{"formula": "silver cobalt fluoride (AgCoF3)", "sg": "R-3, #148", "case": "start: HSE06", "xc": "spin-polarised G0W0 from HSE06 (with PBE+U's spin-orbit coupling added)", "fundamental gap from one-shot GW on top of HSE06 including spin–orbit effects [eV]": 4.36, "conduction-band-edge exchange splitting ΔE_ex (G₀W₀/HSE06 + SOC) [eV]": 0.13, "HSE06+G0W0+SOC energy of the lowest empty d level relative to the conduction band minimum [eV]": 2.70}
{"formula": "Y3SbTeSe2", "sg": "P4/mmm, #123", "xc": "r2SCAN+rVV10", "ρ_calc [g/cm^3]": 5.31, "cohesive energy of the solid [eV atom⁻¹]": 5.08, "DOS at the Fermi level [per eV per atom]": 0.032}
{"formula": "NaIrS2", "sg": "P-3m1", "xc": "PBE", "net magnetic moment μ [Bohr magnetons per atom]": 0.00}
{"formula": "palladium platinum sulfide (PdPtS2)", "sg": "Pmmm, #47", "xc": "HSE06", "net magnetic moment μ [Bohr magnetons per atom]": 0.00}
{"formula": "NaGeB3", "sg": "Pm, #6", "xc": "r²SCAN", "ρ_calc [g/cm^3]": 3.45, "decomposition energy (negative if stable) [meV per atom]": 29, "cohesive energy of the solid [eV atom⁻¹]": 4.81}
{"formula": "MgZnSn4O10", "sg": "Amm2", "case": "+2% biaxial strain in the (001) plane", "xc": "r²SCAN", "lattice parameter along the a axis [Å]": 10.46, "unit cell dimension b [Å]": 4.024, "lattice constant c [Å]": 10.19, "ρ_calc [g/cm^3]": 5.611, "nearest-neighbor distance averaged over all atoms [Å]": 2.021, "distance from zinc to the closest atom in its first coordination shell [Å]": 1.953}
{"formula": "mercury telluride (HgTe)", "sg": "P3221, #154", "xc": "PBE", "electron effective mass [m_0]": 0.49, "measured": "HgTe (zincblende, F-43m): electron mass = 0.03 m_e (300 K, density-of-states)"}
{"formula": "lithium manganese oxide (Li8MnO6)", "sg": "R-3, #148", "xc": "r²SCAN", "formation energy from the elements [eV atom⁻¹]": -2.06}
{"formula": "Ho3WN4", "sg": "Fm-3m", "case": "no spin", "xc": "r²SCAN", "ρ_calc [g/cm^3]": 11.75, "DOS at the Fermi level [per eV per atom]": 0.249}
{"formula": "intermetallic CaSn", "sg": "Cmcm, #63", "xc": "anisotropic Eliashberg theory in PBEsol", "T_c obtained by solving the anisotropic Eliashberg equations [K]": 0.2}
{"formula": "hafnium molybdenum nitride (HfMo3N4)", "sg": "P-6m2, #187", "xc": "r²SCAN", "volume [Å3/atom]": 10.4}
{"formula": "iridium beryllium boride (Ir2BeB2)", "sg": "I4/mmm, #139", "xc": "r2SCAN+rVV10", "volume [Å3/atom]": 10.8}